DFT results

Task: estimate the r2SCAN+rVV10 result for SnYKBr$_{6}$ (P$\bar{3}$1c).
Answer: E$_{hull}$ 26 meV/atom, cohesive energy E$_{c}$ 3.62 eV atom⁻¹, ρ 3.71 g/cm³ and energy of formation including the spin-orbit interaction -1.656 eV atom⁻¹

Q: What does r²SCAN give for ordered Mg$_{0.5}$Zn$_{0.5}$Cu (Fm$\bar{3}$m)?
A: The B$_{0}$ is 102 GPa.

Q: What does r2SCAN + SOC give for free carriers (electrons) in CaHfB$_{2}$O$_{6}$ (R$\bar{3}$)?
A: The Seebeck coefficient α for a doping density of 1e+18/cm³ at 300 K is -658 μV K⁻¹, the Seebeck coefficient α for a doping density of 1e+19/cm³ at 300 K is -460 μV K⁻¹, the Seebeck coefficient α for a doping density of 1e+20/cm³ at 300 K is -266 μV K⁻¹ and the Seebeck coefficient α for a doping density of 1e+21/cm³ at 300 K is -101 μV K⁻¹.

Task: estimate the r²SCAN result for LaFe2C3 (Cmcm).
Answer: net spin moment 0.00 μB per atom

Q: What does r²SCAN give for Pb2PtO6 (Pnnm)?
A: The stiffness matrix element C$_{11}$ is 91.7 GPa, the stiffness matrix element C$_{12}$ is 67.3 GPa, the stiffness matrix element C$_{13}$ is 98.7 GPa, the stiffness matrix element C$_{22}$ is 269 GPa, the stiffness matrix element C$_{23}$ is 91.8 GPa and the stiffness matrix element C$_{33}$ is 217 GPa.

Task: estimate the r2SCAN+rVV10 result for C3H4LiN7O (P-1) (at 300 K).
Answer: phononic thermal diffusivity 1.8 mm²/s and C$_{V}$ 1.81 MJ/(m³ K)

Q: What does r2SCAN with HSE06 band edges give for N on the O site in TaInSr$_{2}$O$_{6}$ (P2$_{1}$/c) (site 4e at 0.26 0.71 0.04)?
A: The (3+/2+) triple donor level above the valence band is 0.83 eV, the (3+/2+) triple donor level below the conduction band is 5.02 eV, the (2+/0) transition level above the valence band is 1.70 eV, the (2+/0) transition level below the conduction band is 4.14 eV, the (0/1-) acceptor level above the valence band is 2.09 eV and the (0/1-) acceptor level below the conduction band is 3.75 eV.

Task: estimate the r²SCAN result for Sc4InGa3 (Pmm2).
Answer: magnetization 0.040 T and spin polarisation at the Fermi level 13 %

Q: What does r2SCAN+U give for CrTi$_{3}$Sb$_{2}$P$_{6}$O$_{24}$ (P1)?
A: The E(VB) − E(VB−1) in the spin channel of the valence-band maximum is 0.09 eV and the absolute energy difference between the majority- and minority-spin VBMs is 0.06 eV.

Q: What does GGA-PBEsol give for TaTiMn4B2 (C2/m) (2 + 2 superlattice)?
A: The enthalpy of formation is -0.54 eV atom⁻¹.

Q: What does r2SCAN+rVV10 give for Ca$_{3}$AsCl$_{3}$ (Pm$\bar{3}$m) (remark: without LO-TO splitting)?
A: The top zone-centre optical mode is 249 1/cm.

Task: estimate the r2SCAN+rVV10 result for CH$_{6}$N$_{8}$O$_{5}$ (P2$_{1}$/m).
Answer: stiffness matrix element C$_{44}$ 2.6 GPa, stiffness matrix element C$_{55}$ 22.1 GPa, stiffness matrix element C$_{66}$ 3.6 GPa, stiffness matrix element C$_{15}$ -5.3 GPa, stiffness matrix element C$_{25}$ -0.2 GPa and stiffness matrix element C$_{35}$ 1.8 GPa

Q: What does SG4 give for Au2Al2SeTe3 (C2)?
A: The mean atomic volume is 27.8 A^3/atom.

Task: estimate the r2SCAN + SOC result for valence-band holes in NbBi$_{3}$O$_{7}$ (P$\bar{1}$).
Answer: peak τ-scaled power factor σS²/τ at 300 K 14 ×10¹⁰ W/(m K² s), peak τ-scaled power factor σS²/τ at 600 K 23 ×10¹⁰ W/(m K² s) and peak τ-scaled power factor σS²/τ at 900 K 27 ×10¹⁰ W/(m K² s)

Q: What does r²SCAN give for MgYLa$_{2}$C (P4/mmm)?
A: The electric field gradient V$_{zz}$ at Mg is 1.18 ×10²¹ V/m², the Mg-site field-gradient asymmetry parameter is 0.00, the Mg quadrupolar coupling magnitude is 5.66 MHz, the max. NQR freq. (Mg) is 1.70 MHz, the electric field gradient V$_{zz}$ at C is -0.20 ×10²¹ V/m² and the C-site field-gradient asymmetry parameter is 0.00.

Q: What does r2SCAN+U give for WScMnO$_{6}$ (P4$_{2}$nm)?
A: The Sc quadrupolar coupling magnitude is 7.61 MHz, the max. NQR freq. (Sc) is 1.63 MHz, the electric field gradient V$_{zz}$ at W is -23.5 ×10²¹ V/m² and the W-site field-gradient asymmetry parameter is 0.67.

Task: estimate the r²SCAN result for Ca$_{2}$H$_{3}$Cl (P$\bar{3}$m1).
Answer: electron band mass 0.64 m_e

Q: What does r²SCAN give for TiPd2Zn (Pmmn)?
A: The ⟨V$_{Bader}$⟩(Ti) is 9.8 Å3, the ⟨V$_{Bader}$⟩(Pd) is 18.0 Å3 and the ⟨V$_{Bader}$⟩(Zn) is 12.5 Å3.

Task: estimate the r²SCAN result for Al$_{15}$Au$_{3}$Cu$_{2}$La$_{5}$ (I4mm).
Answer: shortest Cu–Al bond length 2.42 Å, shortest Au–Al bond length 2.51 Å and shortest La–Al bond length 3.22 Å

Task: estimate the r²SCAN result for TiMg$_{3}$BaN$_{4}$ (Cm) (remark: signs depend on the cell's orientation).
Answer: nonlinear optical coefficient d$_{13}$ 16.2 pm/V, nonlinear optical coefficient d$_{32}$ 15.5 pm/V, nonlinear optical coefficient d$_{33}$ 7.14 pm/V, nonlinear optical coefficient d$_{31}$ -6.45 pm/V, nonlinear optical coefficient d$_{11}$ -5.27 pm/V and nonlinear optical coefficient d$_{12}$ -2.48 pm/V

Q: What does HSE give for BiAg$_{5}$S$_{4}$ (Pmmn)?
A: The calculated smallest valence-to-conduction band separation at the same k-point is 1.05 eV, the calculated fundamental gap including spin–orbit effects is 0.75 eV and the calculated smallest direct gap including spin–orbit coupling (SOC) is 1.02 eV.

Task: estimate the r2SCAN + SOC result for La$_{4}$SrON$_{4}$ (I4/m) (remark: The undoped crystal's own electrons and holes change the coefficient by 10 μV/K or more up to 10¹⁸ per cm³ at 600 K and up to 10¹⁹ at 900 K, and the second set's often at heavier doping and lower temperature too. Those values, of which some even have their sign reversed, hang on the gap, and on giving electrons and holes the same relaxation time. r2SCAN usually makes a gap too narrow. HSE06 gives these bands a gap of 1.31 eV).
Answer: Seebeck coefficient along a at zero doping and T = 600 K -658 μV K⁻¹, Seebeck coefficient along a at zero doping and T = 900 K -477 μV K⁻¹, Seebeck coefficient S$_{c}$ of the undoped material at 600 K 78 μV K⁻¹ and Seebeck coefficient S$_{c}$ of the undoped material at 900 K 41 μV K⁻¹

Q: What does r²SCAN give for In$_{4}$Sc$_{5}$Y (P4/mmm)?
A: The electric field gradient V$_{zz}$ at Y is -1.03 ×10²¹ V/m² and the Y-site field-gradient asymmetry parameter is 0.00.

Task: estimate the HSE result for Sm$_{2}$O$_{4}$ (P$\bar{3}$m1) (remark: 4f levels left out).
Answer: calculated VBM–CBM gap 4.53 eV